Simulation summary

Ti₃TaC₄ (titanium tantalum carbide) (space group Pm-3m) / phonons alone in r2SCAN, at 300 K / mean free path of conduction electrons at 300 K with the r2SCAN meta-GGA: 9.7 nm
TlCu₂S₂ (thallium copper sulfide) (space group I4/mmm) / phonons alone in r2SCAN, at 300 K / mean free path of conduction electrons at 300 K with the r2SCAN meta-GGA: 5.4 nm